DFT results

compound	space group	method	remark	result
TaCo	P21/m	MACE-MPA-0 (machine-learned potential)	-	unit-cell volume 56.96 Å³; number of formula units Z 2
MoN2	P63/mmc	r2SCAN	-	cell volume (Z = 2) 56.70 Å³
Ni1 Pd1 Si1	F-43m	PET-OMat-S (machine-learned potential)	-	cell volume V (12 atoms) 169.3 Å³; volume per atom 14.11 Å³
zinc diselenide (ZnSe2)	P63/mmc	LDA	-	cell volume 116.0 Å³; number of formula units Z 2
As1 K1 Na2	Fm-3m	r2SCAN	-	volume of the unit cell 392.2 Å³; number of formula units Z 4
2H-copper(I) gallium oxide	-	r2SCAN	-	volume of the unit cell 87.76 Å³; number of formula units Z 2; volume per atom 10.97 Å³
Zr3NbAl2C2	P3m1	r2SCAN	-	unit cell volume 132.6 Å³; number of atoms in the cell 8
Al4 Cu1 Nb1 Ru4	Amm2	PBEsol	-	cell volume V 272.3 Å³; number of formula units Z 2; volume per atom 13.61 Å³
Hf2NiGa3	R-3m	SevenNet-0 (machine-learned potential)	-	unit-cell volume (hexagonal axes) 287.1 Å³; number of atoms in the cell 18; volume per atom 15.95 Å³
CdCl2-type manganous chloride	-	r2SCAN+D3	D3 may have made this false	volume of the conventional unit cell (hexagonal axes, 9 atoms) 202.8 Å³; volume per atom 22.53 Å³
Al1 Au1 Se2	Pmn21	PET-OMat-S+D3(BJ) (machine-learned potential)	-	volume of the conventional unit cell (Z = 2) 185.8 Å³
As2 Mg1 Pb1	P3m1	PBEsol	-	unit cell volume 115.4 Å³; number of atoms in the cell 4
Cl3 Ge1 Na1	R3c	rSCAN	-	cell volume (hexagonal axes) 883.9 Å³; number of atoms in the cell 30
Ba4ScPu3O12	Im-3m	r2SCAN	-	volume of the conventional unit cell (40 atoms) 645.2 Å³
Ga1 O3 Pb1	P-31m	r2SCAN	-	unit-cell volume (Z = 2) 158.7 Å³
Ba2 Bi2 O5	C2/m	r2SCAN	-	conventional cell volume (18 atoms) 376.6 Å³
Al1 Ca1 Ga1 La1 Si2	C2/m	PBEsol	-	cell volume V 519.1 Å³; number of formula units Z 4; volume per atom 21.63 Å³
Fe6CoPt	P4/mmm	r2SCAN	-	conventional cell volume (Z = 1) 97.76 Å³; volume per atom 12.22 Å³
C3 Li1 Na2 Ti3	Cmcm	r2SCAN	-	volume of the conventional unit cell 613.1 Å³; number of atoms in the cell 36
Be2 Se1 Te1	Pna21	r2SCAN	-	unit cell volume 317.1 Å³; number of formula units Z 4; volume per atom 19.82 Å³
pyrochlore yttrium dititanate	-	vdW-DF-cx	-	cell volume V (88 atoms) 1022 Å³; volume per atom 11.61 Å³
InZrSbO6	Pnc2	r2SCAN+rVV10	-	conventional cell volume (Z = 4) 437.0 Å³; volume per atom 12.14 Å³
In1 Li1 O6 Pb2	R3	r2SCAN	-	volume of the conventional unit cell (hexagonal axes, Z = 3) 384.3 Å³
Ag1 Au1 Br4	C2/c	rVV10	-	unit-cell volume (Z = 4) 674.1 Å³